| Crystal | Space group | Case | Method | Band gap of the bands used, in HSE06 with spin-orbit coupling [eV] |
|---|---|---|---|---|
| monoclinic GaAl2Sb3 | #9 | - | r2SCAN's bands fitted to HSE06's (with spin-orbit coupling) | 1.35 |
| monoclinic Ag2Ga2Te3S | #5 | temperature: 600, bands: hse06, carriers: holes, doping: 19 | r2SCAN's bands fitted to HSE06's (with spin-orbit coupling) | 1.32 |
| orthorhombic SrSn2O3 | #62 | - | r2SCAN's bands fitted to HSE06's (with spin-orbit coupling) | 1.45 |